* CsPd<sub>3</sub>Bi<sub>2</sub> intermetallic (No. 164): r²SCAN+rVV10 conventional cell volume (Z = 1) 161.2 Å³, volume per atom 26.87 Å³
* rubidium lithium gadolinium bromide (Rb<sub>2</sub>LiGdBr<sub>6</sub>) (No. 225): DFT-PBE conventional cell volume (Z = 4) 1383 Å³
* Fe<sub>2</sub>In<sub>3</sub> intermetallic (No. 164): PET-OMat-S (machine-learned potential) conventional cell volume (5 atoms) 97.21 Å³
* vanadium zinc aluminum carbide (V<sub>64</sub>ZnAl<sub>31</sub>C<sub>32</sub>) (No. 187): DFT (r2SCAN) conventional cell volume (Z = 1) 1513 Å³
* PtNi<sub>3</sub>GeSi<sub>3</sub> (No. 6): DFT-PBEsol conventional cell volume (Z = 1) 103.5 Å³
* HfNbCu intermetallic (No. 129): hybrid DFT (HSE06) conventional cell volume 104.3 Å³, number of atoms in the cell 6
* cesium rubidium oxide (Cs<sub>3</sub>RbO<sub>4</sub>) (No. 5): DFT-PBEsol conventional cell volume 392.5 Å³, number of formula units Z 2, volume per atom 24.53 Å³
* Al<sub>4</sub>AsBi<sub>3</sub> (No. 25): DFT (LDA) conventional cell volume 227.5 Å³, number of atoms in the cell 8
* CoAl (R-3m): DFT-PBEsol conventional cell volume (hexagonal axes, 6 atoms) 72.14 Å³
* CoPd3Cu2Sn6 (P-3m1): DFT-PBEsol conventional cell volume 223.9 Å³, number of atoms in the cell 12
* PbS (Pm): DFT-PBE conventional cell volume (Z = 10) 956.8 Å³, volume per atom 47.84 Å³
* TiFeNiAl intermetallic (No. 216): mBEEF conventional cell volume (Z = 4) 197.0 Å³
* Ta<sub>3</sub>W<sub>2</sub>Ru intermetallic (No. 123): SOGGA conventional cell volume (6 atoms) 96.77 Å³
* manganese cobalt boride (Mn<sub>3</sub>Co<sub>5</sub>B<sub>2</sub>) (No. 127): DFT (r2SCAN) conventional cell volume (Z = 2) 205.0 Å³
* Ga<sub>3</sub>PAs<sub>2</sub> (No. 156): PET-MAD-S 1.6 (machine-learned potential) conventional cell volume 131.5 Å³, number of formula units Z 1
* tantalum rhenium telluride (TaReTe) (No. 216): DFT (r2SCAN) conventional cell volume (12 atoms) 242.0 Å³, volume per atom 20.17 Å³